Simulation summary

We ran r²SCAN+rVV10 on Sr2SeBr2 [R-3m] and found that its main component V$_{zz}$ of the EFG tensor at Sr is 1.35 ×10²¹ V/m², its strontium electric field gradient (EFG) asymmetry parameter is 0.00, its magnitude of e²qQ/h at the Sr site is 9.99 MHz, its highest NQR transition frequency for Sr is 1.66 MHz, its main component V$_{zz}$ of the EFG tensor at Se is -1.33 ×10²¹ V/m² and its selenium electric field gradient (EFG) asymmetry parameter is 0.00.